Computed values

Within r2SCAN+D4, LaAgSeCl2 (space group Cmcm) is found to have a total moment μ_tot of 0.00 μB per formula unit.
Within DFT-r2SCAN, Sr7Mg16TiO24 (space group Fmm2) (remark: the magnetic order is undecided) is found to have a total moment μ_tot of 2.00 μB per formula unit.
TiTaO3N (space group P212121) was studied in r2SCANh, where its total moment μ_tot equals 0.00 μB per formula unit.
SiI2 (silicon diiodide) (space group R-3) was studied in r2SCAN+D4, where its total moment μ_tot equals 0.00 μB per formula unit.